With SevenNet-l3i5 (machine-learned potential), we obtain for tetragonal CsRbK2OI2 [I4mm] a volume of 40 Å³ per atom.